Computed values

We ran r2SCAN+rVV10 shifted to the HSE06 gap on YNdI6 (C2) (remark: 4f levels left out) and found that its absorption threshold for vertical transitions at α = 1 μm⁻¹ is 3.84 eV, its calculated absorption onset relative to the band gap is 0.42 eV, its absorption threshold for vertical transitions at α = 10 μm⁻¹ is 4.01 eV, its 589 nm absorption coefficient due to k-conserving transitions is 0.00 per μm and its photovoltaic efficiency limit of a 0.5 μm film from direct optical transitions is 0.3 %. We ran r²SCAN on the (21-30) surface of PaZnGa (P63/mmc) and found that its surface energy γ is 1.51 J m⁻². We ran r2SCAN+rVV10 on CaSr3Br8 (R-3m) and found that its conduction-band effective mass parallel to the ab plane is 0.47 m₀ and its effective electron mass in the c direction is 0.60 m₀. We ran HSE06+D3 on TaNbI6Br2 (C2) (+1.5% uniaxial strain along [010], other dimensions held) and found that its calculated direct band gap is 1.140 eV, its E(ε) − E(0) is 1.506 meV/atom and its uniaxial stress σ (positive in tension) is 0.942 GPa. When NpCaNa2F8 (I-4m2) is calculated with r²SCAN, the electron effective mass for density of states calculations is 33 m₀, the conduction band effective density of states Nc at 300 K is 4.7e+21 cm⁻³, the CB1–CB2 separation within the CBM spin channel is 0.00 eV, the opposite-spin CB edge relative to the overall CB minimum is 0.98 eV, the density of states effective mass of holes is 34 m₀ and the effective DOS Nv (T = 300 K) is 4.9e+21 cm⁻³. When the (112) face of Al2Zn2Ca (I4/mmm) is calculated with RPBE, the N adsorption energy (RPBE) is -0.62 eV. When InSn2Bi (Pmmn) is calculated with r2SCAN+rVV10, the calculated bandgap energy is 0.00 eV. We ran r²SCAN on Au4W2Ta3Mg3 (P4/mmm) and found that its E_f is -0.33 eV per atom. When Sr2CuGe2O7 (P-421m) is calculated with r²SCAN, the magnetization M is 0.00 μB per atom. When InHgSBr (P3m1) is calculated with r2SCAN+rVV10, the energy above the ground-state hull is 68 meV/atom, the cohesive energy is 2.58 eV per atom, the mass density is 6.32 g/cm3 and the formation energy with SOC is -0.591 eV per atom. When hole transport in Cd2MgTe3 (Cc) is calculated with HSE06 + SOC, the S (600 K, doping 1e+18 cm⁻³) is 586 μV K⁻¹, the S (600 K, doping 1e+19 cm⁻³) is 389 μV K⁻¹, the S (600 K, doping 1e+20 cm⁻³) is 201 μV K⁻¹ and the S (600 K, doping 1e+21 cm⁻³) is 66 μV K⁻¹. We ran r²SCAN on a neutral Ru monovacancy in Heusler SnCrRu2 (Ru-rich conditions) and found that its energy of formation with atoms fixed at their unrelaxed positions is 1.89 eV and its total magnetic moment change ΔM is 0.0 μ_B. We ran r2SCAN shifted to the HSE06 gap on Cu2La2SrO6 (I4/mmm) and found that its absorption threshold for vertical transitions at α = 1 μm⁻¹ is 3.23 eV, its calculated absorption onset relative to the band gap is 0.37 eV, its absorption threshold for vertical transitions at α = 10 μm⁻¹ is 3.26 eV, its 589 nm absorption coefficient due to k-conserving transitions is 0.00 per μm and its photovoltaic efficiency limit of a 0.5 μm film from direct optical transitions is 2.3 %. When Al5PtMg (P4/mmm) is calculated with MACE-MPA-0 (machine-learned potential), the lowest zone-center optical phonon frequency (negative if imaginary) is 124.7 cm⁻¹. We ran r2SCAN+rVV10 on monoclinic NbAs2(10-1) grown on cubic SnTe(100) (remark: this method failed a lab check: work of separation) and found that its work of separation is 0.66 J m⁻². When Pt2Cu3Zn3 (Pmmm) is calculated with r²SCAN, the atomic volume is 13.1 Å³/atom. When CaCl2·2H2O (Pbcn) is calculated with r2SCAN+rVV10, the effective electron mass in the c direction is 0.43 m₀, the me*[100] is 0.45 m₀ and the b-axis electron effective mass is 0.53 m₀. We ran HSE06 on a pair made of S at the O position and As at the Si position in α-quartz SiO2 and found that its association energy ((As_Si–S_O)^+ formed from As_Si^+ + S_O^0, positive = bound) is 1.00 eV, its association energy ((As_Si–S_O)^0 formed from As_Si^0 + S_O^0, positive = bound) is 1.16 eV and its association energy ((As_Si–S_O)^- formed from As_Si^- + S_O^0, positive = bound) is 1.19 eV. We ran HSE06 on RuAgCs2Cl6 (P-3m1) and found that its magnitude of the largest Ru magnetic moment within atomic spheres is 0.78 μ_B. We ran r2SCAN+U on W4LaO12 (Im-3m) and found that its magnetization M is 0.04 μB per atom. We ran r2SCAN+U on WBe2TlF8 (R-3) and found that its me* is 0.66 m₀. We ran r²SCAN on YZn3Ga (I4mm) and found that its number of electrons in occupied 4d states per Y atom is 2.5, its occupied Y 4d band center relative to the Fermi level is -2.07 eV, its number of electrons in occupied 3d states per Zn atom is 9.9, its occupied Zn 3d band center relative to the Fermi level is -7.49 eV, its number of electrons in occupied 4s states per Ga atom is 1.4 and its occupied Ga 4s band center relative to the Fermi level is -6.81 eV. We ran r²SCAN on MoTiP2 (Imm2) and found that its ε″ (interband, 3 eV) is 16 and its ε″ (interband, 5 eV) is 13. When HfSiOxNy glass (Hf:Si = 52:48, O:N = 50:50) is calculated with r2SCAN+rVV10 (remark: a learned potential made the glass), the site-averaged Hf Born charge is 4.70 e, the site-averaged N Born charge is -2.78 e, the site-averaged O Born charge is -2.36 e and the site-averaged Si Born charge is 3.48 e.